formula & space group & theory & result \\
\hline
Bi2Te3 & C2/m & r²SCAN+rVV10 & cell volume (Z = 4) 696.4 Å³ \\
TiNbGe2Si2 & F222 & PW91 & unit cell volume 370.6 Å³; number of atoms in the cell 24 \\
Cd4SSe3 & Pmmm & PET-OMAD-S (machine-learned potential) & volume of the unit cell 173.5 Å³; number of formula units Z 1; volume per atom 21.69 Å³ \\
InAsO2 & R-3m & r²SCAN-L & cell volume V (hexagonal axes, 12 atoms) 177.7 Å³ \\
Ta4AlC2As & P-6m2 & MACE-MPA-0 (machine-learned potential) & unit cell volume 114.3 Å³; number of atoms in the cell 8; volume per atom 14.28 Å³ \\
In2STe2 & Imm2 & HSE & unit cell volume (Z = 2) 343.9 Å³; volume per atom 34.39 Å³ \\
Ga6P5As & P-4m2 & SCAN+rVV10 & unit-cell volume (12 atoms) 246.4 Å³ \\
Sc2AlN3 & Pmmm & GGA-PBEsol & cell volume V (Z = 2) 124.2 Å³ \\
MgGeF6 & Fm-3m & SOGGA & volume of the unit cell 431.1 Å³; number of formula units Z 4; volume per atom 13.47 Å³ \\
CaSiPAs & I212121 & r²SCAN+D3(BJ) & cell volume 357.5 Å³; number of atoms in the cell 16 \\
ordered In0.75Ga0.25P & P-43m & PET-OMat-S (machine-learned potential) & unit cell volume (8 atoms) 199.7 Å³ \\
Ni3Rh4 & I4/mmm & r²SCAN & cell volume (14 atoms) 177.0 Å³ \\